NbI3 (space group C2/m, no. 12); HSE; ion-clamped dielectric constant: 6.29; n: 2.51; birefringence magnitude: 0.750; below-bandgap Fresnel reflectance: 0.185; electronic polarizability α_e: 22.1 Å³ per formula unit
CuCrV4O12 (space group C2); HSE; ion-clamped dielectric constant: 5.24; n: 2.29; birefringence magnitude: 0.153; below-bandgap Fresnel reflectance: 0.154; electronic polarizability α_e: 32.9 Å³ per formula unit
ZnNiMnO4 (space group P4122, no. 91); r²SCAN+U and HSE06; ion-clamped dielectric constant: 5.16; phonon contribution to the static permittivity: 5.77; n: 2.27; birefringence magnitude: 0.018; below-bandgap Fresnel reflectance: 0.151; electronic polarizability α_e: 9.84 Å³ per formula unit
Bi4Ru2O11 (space group P-1, no. 2); HSE; ion-clamped dielectric constant: 9.08; n: 3.01; birefringence magnitude: 0.110; below-bandgap Fresnel reflectance: 0.252; electronic polarizability α_e: 41.0 Å³ per formula unit
Ca2PI (space group R-3m, no. 166); r²SCAN and r²SCAN+rVV10; ion-clamped dielectric constant: 5.45; phonon contribution to the static permittivity: 5.52; n: 2.33; birefringence magnitude: 0.076; below-bandgap Fresnel reflectance: 0.160; electronic polarizability α_e: 16.7 Å³ per formula unit
Mg2AlSbO6 (space group R3, no. 146); HSE; ion-clamped dielectric constant: 3.31; n: 1.82; birefringence magnitude: 0.002; below-bandgap Fresnel reflectance: 0.084; electronic polarizability α_e: 10.4 Å³ per formula unit
CaIr2O6 (space group P-31m, no. 162); PBEsol+U; ion-clamped dielectric constant: 16.3; phonon contribution to the static permittivity: 5.34; n: 4.04; birefringence magnitude: 1.962; below-bandgap Fresnel reflectance: 0.363; electronic polarizability α_e: 22.9 Å³ per formula unit
YS2 (space group C2/m, no. 12); HSE; ion-clamped dielectric constant: 5.84; n: 2.42; birefringence magnitude: 0.340; below-bandgap Fresnel reflectance: 0.172; electronic polarizability α_e: 10.2 Å³ per formula unit